Computed values

[revPBE] rhombohedral SiSn in R-3m: cell volume (hexagonal axes) = 340.8 Å³, number of formula units Z = 6
[GAM] CdHgZn2Se4 in Pm: cell volume = 227.6 Å³, number of atoms in the cell = 8
[DFT (r2SCAN)] HgZn3Se3Te in P3m1: cell volume = 205.4 Å³, number of formula units Z = 1
[r2SCAN+rVV10] monoclinic CsSe8V5 in C2/m: cell volume (28 atoms) = 609.0 Å³
[DFT (r2SCAN)] rhombohedral Na4P2Zn in R-3m: cell volume (hexagonal axes) = 521.5 Å³, number of atoms in the cell = 21
[DFT (r2SCAN)] YNiSi in P63/mmc: cell volume = 108.9 Å³, number of atoms in the cell = 6
[DFT-PBEsol] cubic BaHfO6ScSr in F-43m: cell volume (Z = 4) = 562.1 Å³, volume per atom = 14.05 Å³
[PET-OMAD-S (machine-learned potential)] hexagonal GeN2Zr in P-6m2: cell volume (4 atoms) = 48.95 Å³, volume per atom = 12.24 Å³
[DFT-PBE] orthorhombic Ge3Rh2Zn in Fmm2: cell volume = 385.4 Å³, number of atoms in the cell = 24
[r2SCAN+D3(BJ)-ATM] VCl2 in C2/m: cell volume (6 atoms) = 128.0 Å³
[HSE06+D3] Cu2In2Te3S in C2: cell volume = 426.4 Å³, number of atoms in the cell = 16
[r2SCAN+rVV10] monoclinic In2O5Si in C2/c: cell volume (64 atoms) = 791.7 Å³, volume per atom = 12.37 Å³
[DFT (r2SCAN)] orthorhombic MgPd8Sb2 in Immm: cell volume = 364.3 Å³, number of atoms in the cell = 22, volume per atom = 16.56 Å³
[DFT (r2SCAN)] NbSi2 in Cmcm: cell volume = 180.1 Å³, number of formula units Z = 4, volume per atom = 15.01 Å³
[DFT (r2SCAN)] tetragonal zinc sulphide in P42/mnm: cell volume = 164.2 Å³, number of formula units Z = 4, volume per atom = 20.53 Å³
[DFT (r2SCAN)] tetragonal AgRuY2 in P4/mmm: cell volume = 85.68 Å³, number of atoms in the cell = 4, volume per atom = 21.42 Å³